Computed values

| Formula | Space group | Functional | Calculated band gap [eV] |
|---|---|---|---|
| La8Nb7O22 | Ccc2 | HSE06 | 0.00 |
| SrAuP | P63/mmc | CAM-B3LYP | 2.30 |